First-principles data

compound, space group, method, Ti spin moment [μB]
Na2Ti2As2O, I4/mmm, revPBE+D3, 0.29